{"compound": "NaFeF3", "space_group": "Pnma, orthorhombic", "method": "HISS", "remark": "other calculations of this phase find no net moment", "magnetic moment [μB/formula unit]": 4.0}
{"compound": "LiSrSb2", "space_group": "Pnma, orthorhombic", "method": "r2SCAN+rVV10", "magnetic moment [μB/formula unit]": 0.00}
{"compound": "CrFe5Tl2", "space_group": "I4/mmm", "method": "r2SCAN", "remark": "doubtful; another spin order may be lower", "magnetic moment [μB/formula unit]": 10.46}
{"compound": "D022 VPd3", "space_group": "I4/mmm, tetragonal", "method": "PBEsol+SOC", "remark": "not the ground state", "magnetic moment [μB/formula unit]": 0.35}
{"compound": "LuAg2MnO4", "space_group": "C2/m, monoclinic", "method": "PBE", "remark": "another spin order may be lower", "magnetic moment [μB/formula unit]": 4.0}
{"compound": "CdMnCl4", "space_group": "P2/m, monoclinic", "method": "LDA", "remark": "another spin order may be lower", "magnetic moment [μB/formula unit]": 5.00}
{"compound": "Bi2OSe2", "space_group": "P4/nmm, tetragonal", "method": "r2SCAN+D4", "magnetic moment [μB/formula unit]": 0.00}
{"compound": "Lu2CrAl8", "space_group": "P4/mmm, tetragonal", "method": "PBE", "magnetic moment [μB/formula unit]": 0.00}